First-principles data

PET-OMAD-S+D3(BJ) (machine-learned potential) gives silver aluminum gallium telluride (Ag2AlGaTe4) (No. 82) a cell volume V of 462.4 Å³, a number of atoms in the cell of 16 and a volume per atom of 28.90 Å³.